According to rev-vdW-DF2, ScCu2YO4 (P-3m1, No. 164) has a unit cell volume of 113.2 Å³ and a number of atoms in the cell of 8.

According to LAK, Cs2PtI2Br2 (Pmm2, No. 25) has a volume of the conventional unit cell of 326.5 Å³, a number of atoms in the cell of 7 and a volume per atom of 46.64 Å³.

According to PET-OMat-S (machine-learned potential), GdNi2B2C (I4/mmm) has a unit cell volume of 132.1 Å³, a number of atoms in the cell of 12 and a volume per atom of 11.00 Å³.

According to r²SCAN, Ca4SnBi4 (Pc, No. 7) has a unit cell volume of 606.1 Å³ and a number of formula units Z of 2.

According to PET-OMat-S (machine-learned potential), Sc3In3Y2N8 (Pm, No. 6) has a volume of the unit cell of 206.9 Å³, a number of formula units Z of 1 and a volume per atom of 12.93 Å³.

According to HSE, Y3FeZn2 (P4/mmm) (remark: doubtful: the cell isn't fully relaxed) has a cell volume (Z = 1) of 138.6 Å³ and a volume per atom of 23.10 Å³.

According to PET-MAD-S 1.6 (machine-learned potential), La3Au3SbAs2H3 (R3, No. 146) has a unit cell volume (hexagonal axes, Z = 3) of 701.6 Å³.

At the r²SCAN level, Ca4BiTe2Br (P2, No. 3) shows a unit cell volume of 518.5 Å³ and a number of formula units Z of 2.

At the r²SCAN level, Ti2NbAl2 (C2/m, No. 12) shows a cell volume (Z = 4) of 331.0 Å³ and a volume per atom of 16.55 Å³.

At the r2SCAN+rVV10 level, Fe4SnSe3S2 (P21/m, No. 11) shows a cell volume V (20 atoms) of 429.8 Å³.

At the r²SCAN level, Sc2GeS (I41/amd) shows a cell volume of 310.7 Å³ and a number of atoms in the cell of 16.

At the PET-OMat-S (machine-learned potential) level, NiFe (Pm-3m, No. 221) shows a volume of the unit cell of 22.90 Å³, a number of atoms in the cell of 2 and a volume per atom of 11.45 Å³.